DFT results

HSE predicts that SrMg3Si3 (Cmcm) has a computed electronic band gap of 0.00 eV.
r²SCAN+SOC gives W4CuAgGa2 (Pm, no. 6) a computed electronic band gap of 0.00 eV.
HSEsol gives Ba2ZnSi2O7 (C2/c, no. 15) a computed electronic band gap of 5.93 eV.
HSE predicts that C6H10N4O4 (P-1, no. 2) has a computed electronic band gap of 5.04 eV.
HSE gives Y3RhIr2ZnSn2 (Amm2, no. 38) a computed electronic band gap of 0.00 eV.
r²SCAN predicts that Nb6Cr5Fe (Immm, no. 71) has a computed electronic band gap of 0.00 eV.
HSE gives MgN2I2 (C2/m, no. 12) a computed electronic band gap of 4.56 eV.
HSE predicts that Ba10N5ClF4 (R-3m, no. 166) has a computed electronic band gap of 1.89 eV.
HSE predicts that Mn2Fe3V(PO4)6 (R3) has a computed electronic band gap of 1.78 eV.
r²SCAN predicts that Ca2PdPt3Sb4 (P-4m2) has a computed electronic band gap of 0.00 eV.
GW (G₀W₀@r²SCAN) gives gamma-TeO2 (P212121) a computed electronic band gap of 4.81 eV. Experiment gives TeO2 (α, P41212) an optical gap of 3.75 eV.
an optimally tuned hybrid with spin-orbit coupling gives BaNb2V2O11 (R-3m, no. 166) a computed electronic band gap of 4.02 eV.
HSE gives La3PrZr4O14 (R-3m) (remark: 4f levels left out) a computed electronic band gap of 5.51 eV.
HSE predicts that Tl3Bi3US8 (R-3m, no. 166) has a computed electronic band gap of 1.26 eV.
GW (G₀W₀@r²SCAN) gives Ga2AlAs3 (I-4m2) a computed electronic band gap of 1.95 eV.
BLYP predicts that the (100) facet of MgIrGe (P4/nmm, no. 129) (6.1 Å thin film) has a computed electronic band gap of 0.00 eV.